Calculated properties

[r2SCAN] NbZnF6 [P312, #149]: minimum optical phonon frequency ω_min at the Γ point (imaginary modes negative) = 95.44 cm^-1
[HSE06+D3] NaInP2Se3S3 [P1]: minimum optical phonon frequency ω_min at the Γ point (imaginary modes negative) = 38.05 cm^-1